Simulation summary

Task: estimate the r2SCAN meta-GGA result for Sc4Ir3Pd (P4/mmm).
Answer: Sc 3d contribution to N(E_F) in states per eV per Sc atom 0.28, Ir 5d contribution to N(E_F) in states per eV per Ir atom 0.36 and Pd 4d contribution to N(E_F) in states per eV per Pd atom 0.23

Task: estimate the r2SCAN meta-GGA result for VNiRuPt (Pmmm).
Answer: real dielectric function ε_1(633 nm) -0.51 and Im(ε) at 633 nm 51

Task: estimate the r²SCAN+SOC result for free holes in ordered Mg0.5Hg0.5SnAs2 (I-4) (remark: The undoped crystal's own electrons and holes change the coefficient by 10 μV/K or more up to 10¹⁸ per cm³ at 300 K, up to 10¹⁹ at 600 K and up to 10²⁰ at 900 K, and the second set's often at heavier doping and lower temperature too. Those values, of which some even have their sign reversed, hang on the gap, and on giving electrons and holes the same relaxation time. r2SCAN usually makes a gap too narrow. HSE06 gives these bands a gap of 0.41 eV).
Answer: Seebeck coefficient S at T = 600 K and doping concentration 1e+18 cm⁻³ -60 μV/K, Seebeck coefficient S at T = 600 K and doping concentration 1e+19 cm⁻³ 255 μV/K, Seebeck coefficient S at T = 600 K and doping concentration 1e+20 cm⁻³ 204 μV/K and Seebeck coefficient S at T = 600 K and doping concentration 1e+21 cm⁻³ 86 μV/K

Q: What does HSE06 hybrid DFT give for F_{Te} in Cu2MgSiTe4 (I-42m)?
A: The transition level (−1/+1) above E_v is 0.85 eV and the transition level (−1/+1) below E_c is 0.71 eV.

Q: What does r2SCAN meta-GGA give for IrPt4Cu3 (I4/mmm)?
A: The absorptive part of the interband relative permittivity at 3 eV is 13 and the absorptive part of the interband relative permittivity at 5 eV is 4.8.

Task: estimate the r²SCAN+rVV10 result for the ordered GeSe0.25S0.75(1-12) surface (P-1) (outermost layer SeS, subsurface 2 S, from the bulk band edges).
Answer: surface EA 4.1 eV

Q: What does HSE06 hybrid DFT give for the MgNi3(0001) surface (P6_3/mmc) (d_slab = 4.1 Å) (remark: doubtful)?
A: The magnetic moment is 0.6 Bohr magnetons per atom.

Task: estimate the HSEsol result for Ni2S (Cmcm).
Answer: DOS near E_F (about ±0.2 eV) 0.497 states/eV per atom

Q: What does r²SCAN+rVV10 give for CsBa2SnS4Cl (I4/mcm) (temp. 600 K)?
A: The median mean free path Λ of thermal energy carriers is 9.4 nm, the v_median of heat-carrying phonons is 2.1 km s⁻¹ and the median relaxation time of heat-carrying phonons is 4.3 ps.

Q: What does r2SCAN meta-GGA give for Y3Pd2CuAl3 (P-62m)?
A: The size of the Al NMR quadrupolar coupling C_Q is 1.84 MHz and the maximum aluminum nuclear quadrupole resonance (NQR) frequency is 0.547 MHz.

Task: estimate the r2SCAN meta-GGA result for Ti4NiGa3 (Pmm2).
Answer: nickel site moment 0.29 μB

Task: estimate the r2SCAN meta-GGA result for the HfZr3VN5(110) surface (I4mm) (d_slab = 6.7 Å) (remark: not the ground state).
Answer: DOS near E_F (about ±0.2 eV) 0.256 states/eV per atom, spin polarisation in the vicinity of the Fermi level -5.23 % and largest single-site spin moment (m_max) 1.644 μB

Q: What does r²SCAN+rVV10 give for BaIn4I6 (Cm)?
A: The average Bader charge of Ba is 1.49 e, the average Bader charge of In is 0.61 e and the average Bader charge of I is -0.66 e.

Q: What does HSE06 hybrid DFT give for NASICON-type Na4Fe2(PO4)3?
A: The computed band gap is 0.4 eV.

Q: What does r2SCAN meta-GGA give for Sc4CoNi2Au (R-3m)?
A: The Drude plasma frequency is 2.29 eV, the r.m.s. Fermi speed is 2.63 ×10⁵ m/s, the ρ_0λ product is 26.9 ×10⁻¹⁶ Ω m², the minimum plasma energy ħω_p is 1.59 eV, the highest plasma frequency ω_p in any direction is 2.58 eV and the resistivity–mean free path product along the best axis is 22.0 ×10⁻¹⁶ Ω m².

Q: What does r²SCAN+U shifted to the HSE06 gap give for Sr2Co(BO3)2 (C2/m)?
A: The principal refractive index at 589 nm (axis inclined 14° to c) is 1.74, the real part of the refractive index at 589 nm with the electric field 5° off the b axis is 1.80 and the principal refractive index at 589 nm (15° from a) is 1.82.

Q: What does r²SCAN+rVV10 give for La2O2Te (I4/mmm)?
A: The elongation of the Wulff shape is 1, the flatness of the equilibrium crystal habit is 1.32, the area-weighted mean surface energy from the Wulff construction is 0.898 J m⁻², the E_f of a 5 nm nanoparticle is -3.177 eV per atom and the equilibrium morphology sphericity is 0.91.

Task: estimate the HSE06 with spin-orbit coupling result for Li2Cu2SiTe3Se (Pmn2_1).
Answer: E_g,dir − E_g (HSE06+SOC) 0.19 eV and spin–orbit lowering of the HSE06 gap E_g 0.13 eV

Task: estimate the r2SCAN meta-GGA result for BaCa2O3 (P-3m1).
Answer: bandgap (r2SCAN, SOC not included) 2.90 eV

Task: estimate the r²SCAN+rVV10 with HSE06 band edges result for the sodium bromide (100)/AlGaAs2(100) [zincblende (110)] interface.
Answer: VBO (NaBr − AlGaAs2) -2.35 eV and CBO (NaBr − AlGaAs2) 1.24 eV

Q: What does r²SCAN+rVV10 give for the dinickel silicide (101)/manganese telluride (0001) interface (remark: this method failed a lab check: work of separation)?
A: The separation work is 1.64 J m⁻².

Q: What does r²SCAN+rVV10 give for Rb2MnNp2S6 (C2/m)?
A: The energy separation to the next valence band of the same spin is 0.11 eV.

Task: estimate the r²SCAN+rVV10 result for Cd2AuGaTe4 (I-42m).
Answer: electron effective mass 0.06 m_0

Task: estimate the PBEsol+D3 result for the ordered Mg0.5Hg0.5S(010) surface (Cm) (d_slab = 10.3 Å).
Answer: computed lowest direct bandgap 1.646 eV

Task: estimate the r2SCAN meta-GGA result for K2Ir(NH3)Cl5 (Pnma).
Answer: electron effective mass 1.00 m_0

Q: What does GGA-PBEsol give for Rb2CuAuI4Br2 (Fmmm)?
A: The electron effective mass is 0.23 m_0.

Q: What does r²SCAN+U give for Gd2Mn2O7 (Imma)?
A: The heat of formation is -2.8 eV per atom.

Q: What does r2SCAN meta-GGA give for Fe3Rh12Al (P4/mmm)?
A: The (ρλ)_max (worst transport axis) is 17.1 ×10⁻¹⁶ Ω m² and the transport spin polarization is 4 %.

Task: estimate the r2SCAN meta-GGA result for Sr3Ag3Zn2 (Cmcm).
Answer: real dielectric function ε_1(633 nm) -11 and Im(ε) at 633 nm 13

Q: What does r²SCAN+rVV10 give for HgTeI (C2/m)?
A: The computed smallest direct gap is 1.18 eV and the computed E_g^SOC is 0.84 eV.

Task: estimate the r²SCAN+rVV10 result for PdPt2Sn3S3 (Pca2_1).
Answer: average volume per atom 19 Å^3/atom

Task: estimate the r2SCAN meta-GGA result for Y12Ru6Sn (Im-3).
Answer: density of states at the Fermi level with spin-orbit coupling 0.71 per eV per atom